* B2GeTa4W in I4/mcm, #140: DFT (r2SCAN) magnetic moment per formula unit 0.00 μB
* Zr$_4$Pt$_2$C in Fd$\bar{3}$m: DFT (r2SCAN) magnetic moment per formula unit 0.00 μB
* SrZnSb$_2$ in Pnma: DFT (r2SCAN) magnetic moment per formula unit 0.00 μB
* Mn$_3$WO$_6$ in R3: DFT (PBE) magnetic moment per formula unit 0.00 μB